Task: estimate the DFT-LDA result for GaPbIO6 (P312, no. 149) (under biaxial strain of +1% in the (0001) plane).
Answer: average ε∞ 4.614 and static refractive index n(0) averaged over directions 2.148